Computed values

Calculations on orthorhombic LaTe3 (space group Cmcm) with DFT (r2SCAN) yield a plasma energy along the a direction of 6.93 eV, a plasma energy along the b direction of 0.43 eV and an unscreened plasma frequency along c of 6.99 eV.